Calculated properties

formula, symmetry, theory, wavelength of the dip in reflectivity [nm], minimum reflectance of the dip [%]
Cu6La2P3, P-62m, r2SCAN, 720, 41
GaNiSi, F-43m, r2SCAN, 600, 29
ZnCaSr2N, P4/mmm, r²SCAN+rVV10, 630, 20
RuNiFeGe, F-43m, r2SCAN, 490, 49
Sr3ZnIn, Cmcm, r2SCAN, 510, 50
In4Se3S2, C2/m, r²SCAN+rVV10, 680, 12
Nb4NiAs, P4/mcc, r2SCAN, 420, 52
Sc4SbPTe2, P2/m, r2SCAN, 500, 32
Cu2RhMg3Y3, P-62m, r2SCAN, 420, 45
Cu2BaSb2, P4/nmm, r2SCAN, 670, 32
SnCu4Ca2As3, P-4m2, r2SCAN, 560, 36
YB2C2, I4/mcm, r2SCAN, 560, 21
ScRuRhSb, F-43m, r2SCAN, 460, 45
Ba4O3, R-3m, r²SCAN+rVV10, 540, 6
AuCoSc2, P4/mmm, r2SCAN, 560, 37
Ba4NTe2, I4/mmm, r²SCAN+rVV10, 700, 8
Sc5SbTe4, Immm, r²SCAN+rVV10, 720, 23
Ag2PtMg8, C2/m, r2SCAN, 700, 69
Cu2Pd2Ta, C2/m, r2SCAN, 410, 51
ZnSrGe, P-6m2, r2SCAN, 450, 29
Sr3P, R-3m, r²SCAN+rVV10, 440, 18
AlAgPdHf, F-43m, r2SCAN, 500, 36
GaZnAuMg, R3m, r2SCAN, 470, 56
NbSc4N5, Immm, r2SCAN, 480, 14
LaMg2Sn2, P4/mmm, r2SCAN, 430, 48
Ag4NaBr6, Amm2, r²SCAN+rVV10, 690, 4
TaHfCAs, P-6m2, r2SCAN, 450, 40
Hg2PaCl5, I4/mmm, r²SCAN+rVV10, 410, 10
AlZnScLa, F-43m, r2SCAN, 520, 51
antiperovskite Mn3CuN, Pm-3m, r2SCAN, 450, 39
Al40Ba21, P31m, r2SCAN, 580, 54
In2IrMg, Cmcm, r2SCAN, 440, 45